Calculations on CeCo3B2 (P6/mmm) with AM05 yield an a of 4.969 angstrom and a length of lattice vector c of 2.981 angstrom. Measurements on it find a = 5.057 Å (298 K).

With r²SCAN, we obtain for Cd3Hg2S4Te (Imm2) (1 GPa) a longest S–neighbour distance in the first coordination sphere of 2.577 angstrom and a change in cell volume of -1.743 %.

Calculations on Ba2CuZnCr2F14 (C2/c) with r²SCAN+U yield an electron effective mass along the c axis of 39 m_0.

With r²SCAN+DMFT at 600 K with a fixed double counting, paramagnetic, we obtain for quaternary Heusler TiFeCoSn (double counting: fixed, bands: r2scan, kelvin: 600) an energy gap from paramagnetic DMFT of 0.0 eV, a largest screened local moment along one axis from paramagnetic DMFT of 0.90 μB and a largest equal-time local moment along one axis in DMFT of 1.82 μB.

Calculations on La2MgCo4 (Cmmm) (double counting: fixed, kelvin: 600) with PBEsol+DMFT at 600 K with a fixed double counting, paramagnetic yield an energy gap from paramagnetic DMFT of 0.0 eV, a DMFT quasiparticle mass enhancement m*/m_b of 2.00, a γ_DMFT per f.u. of 62.8 mJ/(mol K²), a largest screened local moment along one axis from paramagnetic DMFT of 0.80 μB and a largest equal-time local moment along one axis in DMFT of 1.64 μB.

Calculations on the (001) surface of RbVP2S7 (C2) (ending in half a plane of Rb over S, from the bulk band edges) with r²SCAN+rVV10 yield a surface ionization energy of 4.19 eV.

With r²SCAN, we obtain for Y3Cu2Ge4 (C2/m) a G-modulus of 59.6 GPa, a Young modulus of 148 GPa, a ν of 0.24, a ρ of 6.42 g/cm3, a bulk modulus under hydrostatic loading of 91.3 GPa and a universal anisotropy index A^U of 0.20.

Calculations on Cu2MgF6 (Pnnm) with r²SCAN yield a ratio of bulk to shear moduli (K/G) of 1.92, a compressional wave velocity of 4.90 km/s, a S-wave velocity V_S of 2.71 km/s, an average sound speed v_avg of 3.02 km/s, a θ_D of 395 K and a minimum lattice thermal conductivity of 1.1 W m⁻¹ K⁻¹.

With r²SCAN+U+rVV10, we obtain for Cs3InV2Cl9 (C2/m) an E above hull of 108 meV per atom and a ρ of 3.65 g/cm3.

Calculations on Sr3InP3 (Pnma) with HSE06 with spin–orbit coupling yield an intrinsic electrical conductivity in the a direction divided by the relaxation time at 900 K of 0.00050 ×10¹⁸ per Ω m s, a σ_b/τ (undoped, 900 K) of 0.0024 ×10¹⁸ per Ω m s and an undoped conductivity σ along lattice vector c divided by scattering time τ at 900 K of 0.00027 ×10¹⁸ per Ω m s.

Calculations on a missing sulfur atom (v_{S}) in Cu2MgSiSeS3 (Cm) (lattice site 2a (0.89 0 0.73), growth environment most favourable for its incorporation) with r²SCAN with HSE06 band edges (remark: further charges may be stable) yield a formation energy in the +2 charge state with the Fermi level at the valence band maximum of 1.22 eV, a formation energy in the +1 charge state with the Fermi level at the valence band maximum of 2.26 eV, a formation energy in the 0 charge state with the Fermi level at the valence band maximum of 2.38 eV, a formation energy in the -1 charge state with the Fermi level at the valence band maximum of 4.64 eV and a formation energy in the -2 charge state with the Fermi level at the valence band maximum of 6.85 eV.

With HSE06, we obtain for InN a m*_DOS,h (HSE06) of 2.01 m_0, a valence-band N_v*K* at the HSE06 level of 1.6, a smallest principal hole effective mass (HSE06) of 1.42 m_0, a HSE06-calculated hole mass m_h along the highest-mass direction of 1.65 m_0, a minimum same-k energy spacing between the topmost valence band and the next near the valence band maximum in HSE06 of 0.01 eV and an assured HSE06 complexity factor for holes of 1.6.

With PBEsol+SOC, we obtain for YVOSe2 (C2/m) a N(E) within ~0.4 eV of E_F of 0.584 states/eV per atom, a largest local magnetic moment (spin contribution) of 1.867 μB and a magnitude of the largest atomic orbital magnetic moment of 0.046 μB.

With r²SCANh, we obtain for pseudobrookite Ga2TiO5 a formation enthalpy of -2.54 eV/atom.

With r²SCAN with spin–orbit coupling, we obtain for electrons in corundum-type Mg4Ta2O9 (P-3c1) a S at carrier concentration 1e+18 cm⁻³ and T = 900 K of -712 uV/K, a S at carrier concentration 1e+19 cm⁻³ and T = 900 K of -513 uV/K and a S at carrier concentration 1e+20 cm⁻³ and T = 900 K of -318 uV/K.

With r²SCAN, we obtain for BaAg4Zn2 (I4/mmm) an unscreened Drude ħω_p of 4.51 eV, a smallest eigenvalue of the unscreened plasma frequency tensor of 4.35 eV, an energy of the lowest-lying plasmon of 8.70 eV, a −ε′/ε″ (633 nm) of 0.47, a solar absorptance at zero transmittance of 31 % and a visible light transmission (VLT) through a 10 nm film of 25 %.

With PET-MAD-S 1.6+D3(BJ) (machine-learned potential), we obtain for La2SSe2 (Immm) a bulk modulus of 40 GPa.

Calculations on electrons in Ca2Pd(PO4)2 (C2/m) with HSE06 with spin–orbit coupling yield a S at carrier concentration 1e+18 cm⁻³ and T = 900 K of -782 uV/K, a S at carrier concentration 1e+19 cm⁻³ and T = 900 K of -584 uV/K, a S at carrier concentration 1e+20 cm⁻³ and T = 900 K of -385 uV/K and a S at carrier concentration 1e+21 cm⁻³ and T = 900 K of -180 uV/K.

With r²SCAN, we obtain for Sr2Ag7 (Cmcm) a density of states at the Fermi level of 0.35 per eV per atom.

Calculations on LiErP4O12 (C2/c) with r²SCAN (remark: 4f levels left out) yield a theoretical minimum direct energy gap of 6.92 eV.

Calculations on NaOsTeO6 (P312) with r²SCAN yield a minimum tellurium–oxygen bond distance d_min of 1.95 angstrom, a minimum osmium–oxygen bond distance d_min of 1.96 angstrom and a minimum sodium–oxygen bond distance d_min of 2.42 angstrom.

With r²SCAN, we obtain for ZrNiIrIn (F-43m) a CIE L* of 71, an a* of 0.00, a CIE 1976 b* coordinate of -6 and a C* of 6.

Calculations on Sc2MgGeC (P4/mmm) with r²SCAN yield a density of states at the Fermi level of 0.079 per eV per atom.

Calculations on MgB12C2 (C2/c) with r²SCAN yield a root-mean-square displacement of carbon atoms along a at 298 K of 0.052 angstrom, a √⟨u_b²⟩ of C at 298 K of 0.051 angstrom and an rms vibrational amplitude of carbon in the c direction at 298 K of 0.052 angstrom.

With r²SCAN, we obtain for Ba(BrO3)2 (Pa-3) a clamped-ion permittivity ε_∞ computed with the r2SCAN functional of 3.04.

Calculations on nickel monoaluminide (110)/Sr-terminated strontium hafnate (101) (orthorhombic perovskite structure) with r²SCAN+rVV10 (remark: this method failed a lab check: a work of adhesion's change between two substrates) yield a work of separation W_sep of 1.54 J/m², a work of adhesion (capped at twice the metal surface energy) of 1.54 J/m² and a contact angle θ of 103 degrees.

Calculations on a sheet of Hf2S3Se (Pm) (1 layer) with HSE06+D3 yield an energy of cleavage of 0.24 J/m².

Calculations on a niobium atom occupying a tin lattice site (Nb_{Sn}) in 2H-SnS2 (P-3m1) (growth conditions giving the lowest defect formation energy) with r²SCAN+rVV10 with HSE06 band edges yield a defect formation energy E^f for a mid-gap Fermi level of 0.86 eV.

Calculations on TaVSi6C8 (Pm) (under uniaxial strain of +3% in the [100] direction) with r²SCAN yield a longest Ta–neighbour distance in the first coordination sphere of 2.098 angstrom and an average strain perpendicular to the loading direction of -0.490 %.

With r²SCAN+rVV10, we obtain for TiSn6F16 (C2/c) a rate of change of the band gap with pressure of -167 meV/GPa, a theoretical slope of E_g versus the natural logarithm of volume of 3.84 eV, a theoretical a_V (lowest direct gap) of 3.84 eV and a bulk modulus under hydrostatic loading of 23.0 GPa.

With r²SCAN+rVV10, we obtain for SrSbF (P2_1/m) a plasma energy of 3.25 eV, a Fermi velocity v_F (rms) of 8.78 ×10⁵ m/s, a bulk resistivity × electron mean free path of 48.5 ×10⁻¹⁶ Ω m², an ω_p,min of 0.53 eV, a maximum plasma frequency of 4.69 eV and an electrical resistivity times electron mean free path (ρ·λ) for transport along the best axis of 25.4 ×10⁻¹⁶ Ω m².

Calculations on Na3Cu(NO3)(P2O7)·3H2O (P2_1/m) with r²SCAN yield a conduction-band density-of-states effective mass of 21 m_0, an effective DOS N_c (T = 300 K) of 2.5e+21 cm⁻³, an energy offset of the next same-spin conduction band of 1.24 eV, an effective mass of a hole (m*_h) of 24 m_0, a density of states effective mass of holes of 11 m_0 and an effective density of states in the valence band at room temperature of 9.5e+20 cm⁻³.